tetragonal IrRh<sub>9</sub>V<sub>2</sub> (P4/mmm, tetragonal) was studied in r2SCAN, where its unscreened Drude plasma frequency ħω_p equals 4.89 eV, its lowest principal unscreened plasma frequency equals 4.20 eV, its lowest plasmon excitation energy equals 9.31 eV, its plasmonic quality factor −ε<sub>1</sub>/ε<sub>2</sub> at 633 nm equals 0.43, its solar energy absorption of an opaque layer equals 23 % and its luminous transmittance of a 10 nm thick film equals 7 %. Within r2SCAN, orthorhombic GaPtPr (Pnma, orthorhombic) is found to have an unscreened Drude plasma frequency ħω_p of 3.52 eV, a lowest principal unscreened plasma frequency of 2.92 eV, a lowest plasmon excitation energy of 13.88 eV, a plasmonic quality factor −ε<sub>1</sub>/ε<sub>2</sub> at 633 nm of 0.24, a solar energy absorption of an opaque layer of 39 % and a luminous transmittance of a 10 nm thick film of 33 %. Lu3Ir2Ge3 (Cmcm) was studied in r2SCAN, where its unscreened Drude plasma frequency ħω_p equals 3.20 eV, its lowest principal unscreened plasma frequency equals 2.45 eV, its lowest plasmon excitation energy equals 17.38 eV, its solar energy absorption of an opaque layer equals 50 %, its luminous transmittance of a 10 nm thick film equals 34 % and its bandwidth of hyperbolic dispersion equals 0.00 eV. Within r2SCAN, rhombohedral CrV<sub>4</sub> (R-3m, rhombohedral) is found to have an unscreened Drude plasma frequency ħω_p of 5.46 eV, a lowest principal unscreened plasma frequency of 5.22 eV, a lowest plasmon excitation energy of 10.55 eV, a solar energy absorption of an opaque layer of 37 %, a luminous transmittance of a 10 nm thick film of 18 % and a bandwidth of hyperbolic dispersion of 0.00 eV. monoclinic ZnAuSr (C2/m, monoclinic) was studied in r2SCAN, where its unscreened Drude plasma frequency ħω_p equals 4.44 eV, its lowest principal unscreened plasma frequency equals 3.25 eV, its lowest plasmon excitation energy equals 8.43 eV, its plasmonic quality factor −ε<sub>1</sub>/ε<sub>2</sub> at 633 nm equals 0.21, its solar energy absorption of an opaque layer equals 36 % and its luminous transmittance of a 10 nm thick film equals 28 %. Within r2SCAN, tetragonal Ru<sub>2</sub>UGd (P4/mmm, tetragonal) is found to have an unscreened Drude plasma frequency ħω_p of 3.68 eV, a lowest principal unscreened plasma frequency of 2.78 eV, a lowest plasmon excitation energy of 13.12 eV, a solar energy absorption of an opaque layer of 40 %, a luminous transmittance of a 10 nm thick film of 19 % and a bandwidth of hyperbolic dispersion of 0.00 eV. LaAu6Al (P4/mmm) was studied in r2SCAN, where its unscreened Drude plasma frequency ħω_p equals 5.26 eV, its lowest principal unscreened plasma frequency equals 3.34 eV, its lowest plasmon excitation energy equals 9.40 eV, its plasmonic quality factor −ε<sub>1</sub>/ε<sub>2</sub> at 633 nm equals 0.78, its solar energy absorption of an opaque layer equals 30 % and its luminous transmittance of a 10 nm thick film equals 34 %. cubic GaNi<sub>10</sub>B<sub>3</sub> (Fm-3m, cubic) was studied in r2SCAN, where its unscreened Drude plasma frequency ħω_p equals 2.42 eV, its lowest plasmon excitation energy equals 12.95 eV, its plasmonic quality factor −ε<sub>1</sub>/ε<sub>2</sub> at 633 nm equals 0.19, its solar energy absorption of an opaque layer equals 39 %, its luminous transmittance of a 10 nm thick film equals 25 % and its average interband ε₂ between 800 and 2500 nm equals 54. Within r2SCAN, cubic InZnAgLa (F-43m, cubic) is found to have an unscreened Drude plasma frequency ħω_p of 5.52 eV, a lowest plasmon excitation energy of 12.15 eV, a plasmonic quality factor −ε<sub>1</sub>/ε<sub>2</sub> at 633 nm of 0.69, a solar energy absorption of an opaque layer of 38 %, a luminous transmittance of a 10 nm thick film of 30 % and an average interband ε₂ between 800 and 2500 nm of 24. Within r2SCAN, tetragonal In<sub>7</sub>Pt<sub>2</sub>Sc (I4/mmm, tetragonal) is found to have an unscreened Drude plasma frequency ħω_p of 5.09 eV, a lowest principal unscreened plasma frequency of 4.22 eV, a lowest plasmon excitation energy of 12.48 eV, a plasmonic quality factor −ε<sub>1</sub>/ε<sub>2</sub> at 633 nm of 0.05, a solar energy absorption of an opaque layer of 36 % and a luminous transmittance of a 10 nm thick film of 18 %. Within r²SCAN+rVV10, tetragonal Mn<sub>2</sub>LaBaSe<sub>5</sub> (P4/mmm, tetragonal) is found to have an unscreened Drude plasma frequency ħω_p of 2.53 eV, a lowest principal unscreened plasma frequency of 0.14 eV, a lowest plasmon excitation energy of 1.03 eV, an interband absorption onset energy of 1.42 eV, a transparency window width above the plasmon energy of 0.39 eV and a solar energy absorption of an opaque layer of 71 %. Within r2SCAN, hexagonal AlZnGd (P6<sub>3</sub>/mmc, hexagonal) is found to have an unscreened Drude plasma frequency ħω_p of 4.55 eV, a lowest principal unscreened plasma frequency of 3.67 eV, a lowest plasmon excitation energy of 13.86 eV, a solar energy absorption of an opaque layer of 47 %, a luminous transmittance of a 10 nm thick film of 31 % and a bandwidth of hyperbolic dispersion of 0.00 eV. tetragonal Pd<sub>7</sub>ScSr<sub>2</sub>P<sub>3</sub> (I-4m2, tetragonal) was studied in r2SCAN, where its unscreened Drude plasma frequency ħω_p equals 3.06 eV, its lowest principal unscreened plasma frequency equals 1.26 eV, its lowest plasmon excitation energy equals 13.03 eV, its plasmonic quality factor −ε<sub>1</sub>/ε<sub>2</sub> at 633 nm equals 0.11, its solar energy absorption of an opaque layer equals 46 % and its luminous transmittance of a 10 nm thick film equals 32 %. Within r2SCAN, tetragonal FeMn<sub>2</sub>Ge (P4/mmm, tetragonal) is found to have an unscreened Drude plasma frequency ħω_p of 2.68 eV, a lowest plasmon excitation energy of 17.89 eV, a solar energy absorption of an opaque layer of 42 %, a luminous transmittance of a 10 nm thick film of 19 % and an average interband ε₂ between 800 and 2500 nm of 41. cubic CoMn<sub>2</sub>Cr (Fm-3m, cubic) was studied in r2SCAN, where its unscreened Drude plasma frequency ħω_p equals 3.65 eV, its lowest plasmon excitation energy equals 15.21 eV, its solar energy absorption of an opaque layer equals 48 %, its luminous transmittance of a 10 nm thick film equals 15 % and its average interband ε₂ between 800 and 2500 nm equals 13. Within r2SCAN, tetragonal YAsSe (P4/nmm, tetragonal) is found to have an unscreened Drude plasma frequency ħω_p of 4.93 eV, a lowest principal unscreened plasma frequency of 0.61 eV, a lowest plasmon excitation energy of 17.84 eV, a plasmonic quality factor −ε<sub>1</sub>/ε<sub>2</sub> at 633 nm of 0.18 and a solar energy absorption of an opaque layer of 47 %. Ca2IrAg (P4/mmm) was studied in r2SCAN, where its unscreened Drude plasma frequency ħω_p equals 4.54 eV, its lowest plasmon excitation energy equals 11.08 eV, its plasmonic quality factor −ε<sub>1</sub>/ε<sub>2</sub> at 633 nm equals 1.2, its solar energy absorption of an opaque layer equals 32 %, its luminous transmittance of a 10 nm thick film equals 39 % and its bandwidth of hyperbolic dispersion equals 0.00 eV. Within r2SCAN, tetragonal Ir<sub>2</sub>NbTa<sub>5</sub> (P-4m2, tetragonal) is found to have an unscreened Drude plasma frequency ħω_p of 3.86 eV, a lowest plasmon excitation energy of 23.15 eV, a solar energy absorption of an opaque layer of 36 %, a luminous transmittance of a 10 nm thick film of 11 %, a bandwidth of hyperbolic dispersion of 0.00 eV and an average interband ε₂ between 800 and 2500 nm of 55. Within r2SCAN, orthorhombic Ni<sub>3</sub>Er<sub>2</sub>Si<sub>5</sub> (Ibam, orthorhombic) is found to have an unscreened Drude plasma frequency ħω_p of 3.39 eV, a lowest principal unscreened plasma frequency of 2.74 eV, a lowest plasmon excitation energy of 18.35 eV, a solar energy absorption of an opaque layer of 45 %, a luminous transmittance of a 10 nm thick film of 25 % and a bandwidth of hyperbolic dispersion of 0.00 eV. Within r2SCAN, orthorhombic Ga<sub>2</sub>In<sub>8</sub>Mg (Cmmm, orthorhombic) is found to have an unscreened Drude plasma frequency ħω_p of 7.37 eV, a lowest principal unscreened plasma frequency of 7.01 eV, a lowest plasmon excitation energy of 11.47 eV, a plasmonic quality factor −ε<sub>1</sub>/ε<sub>2</sub> at 633 nm of 2.4, a solar energy absorption of an opaque layer of 11 % and a luminous transmittance of a 10 nm thick film of 14 %. Within r2SCAN, monoclinic AlGa<sub>2</sub>Mg<sub>6</sub> (C2/m, monoclinic) is found to have an unscreened Drude plasma frequency ħω_p of 7.32 eV, a lowest principal unscreened plasma frequency of 7.04 eV, a lowest plasmon excitation energy of 12.52 eV, a plasmonic quality factor −ε<sub>1</sub>/ε<sub>2</sub> at 633 nm of 1.6, a solar energy absorption of an opaque layer of 15 % and a luminous transmittance of a 10 nm thick film of 15 %. Within r2SCAN, orthorhombic SnInMgY (Pmmm, orthorhombic) is found to have an unscreened Drude plasma frequency ħω_p of 5.83 eV, a lowest principal unscreened plasma frequency of 5.65 eV, a lowest plasmon excitation energy of 12.90 eV, a plasmonic quality factor −ε<sub>1</sub>/ε<sub>2</sub> at 633 nm of 0.49, a solar energy absorption of an opaque layer of 34 % and a luminous transmittance of a 10 nm thick film of 21 %. Within r2SCAN, BaMg9Ag3 (C2/m) is found to have an unscreened Drude plasma frequency ħω_p of 4.39 eV, a lowest principal unscreened plasma frequency of 4.08 eV, a lowest plasmon excitation energy of 9.49 eV, a plasmonic quality factor −ε<sub>1</sub>/ε<sub>2</sub> at 633 nm of 1.1, a solar energy absorption of an opaque layer of 22 % and a luminous transmittance of a 10 nm thick film of 27 %. cubic InAgPtRh (F-43m, cubic) was studied in r2SCAN, where its unscreened Drude plasma frequency ħω_p equals 5.22 eV, its plasmonic quality factor −ε<sub>1</sub>/ε<sub>2</sub> at 633 nm equals 0.16, its solar energy absorption of an opaque layer equals 41 %, its luminous transmittance of a 10 nm thick film equals 26 % and its average interband ε₂ between 800 and 2500 nm equals 27.